With HSE06 + SOC, we obtain for conduction-band electrons in Cu3SSe2TaTe [Cm] a peak thermoelectric power factor per relaxation time at 300 K of 16 ×10¹⁰ W/(m K² s), a peak thermoelectric power factor per relaxation time at 600 K of 30 ×10¹⁰ W/(m K² s) and a peak thermoelectric power factor per relaxation time at 900 K of 35 ×10¹⁰ W/(m K² s).

Calculations on conduction-band electrons in CuSrTe3Y [Cmcm] with r²SCAN + SOC (remark: The undoped crystal's own electrons and holes change the coefficient by 10 μV/K or more up to 10¹⁹ per cm³ at 900 K, and the second set's often at heavier doping and lower temperature too. Those values hang on the gap, and on giving electrons and holes the same relaxation time. r2SCAN usually makes a gap too narrow. HSE06 gives these bands a gap of 0.97 eV) yield a peak thermoelectric power factor per relaxation time at 300 K of 4.0 ×10¹⁰ W/(m K² s), a peak thermoelectric power factor per relaxation time at 600 K of 11 ×10¹⁰ W/(m K² s) and a peak thermoelectric power factor per relaxation time at 900 K of 19 ×10¹⁰ W/(m K² s).

Calculations on electrons in Be2Ge2As3P [C2] with HSE06 + SOC yield a peak thermoelectric power factor per relaxation time at 300 K of 7.1 ×10¹⁰ W/(m K² s), a peak thermoelectric power factor per relaxation time at 600 K of 32 ×10¹⁰ W/(m K² s) and a peak thermoelectric power factor per relaxation time at 900 K of 72 ×10¹⁰ W/(m K² s).

With HSE06 + SOC, we obtain for holes in CuAl2AsSe2 [I-4m2] a peak thermoelectric power factor per relaxation time at 300 K of 11 ×10¹⁰ W/(m K² s), a peak thermoelectric power factor per relaxation time at 600 K of 34 ×10¹⁰ W/(m K² s) and a peak thermoelectric power factor per relaxation time at 900 K of 58 ×10¹⁰ W/(m K² s).